Computed values

Calculations on tetragonal Ce4ThN5 (space group I4/m) with DFT-r2SCAN yield a site-resolved magnetic moment (Ce) of 0.65 μB and a site-resolved magnetic moment (Th) of 0.03 μB.

With DFT-r2SCAN, we obtain for orthorhombic Eu2PdGe (space group Amm2) a site-resolved magnetic moment (Pd) of -0.08 μB and a site-resolved magnetic moment (Ge) of -0.07 μB.

With r2SCAN+U, we obtain for monoclinic PbMnPuO5 (space group C2/c) a site-resolved magnetic moment (Mn) of 3.86 μB and a site-resolved magnetic moment (Pu) of 2.28 μB.

Calculations on trigonal RbCdPuBr6 (space group P-31c) with r2SCAN+U yield a site-resolved magnetic moment (Pu) of 4.81 μB.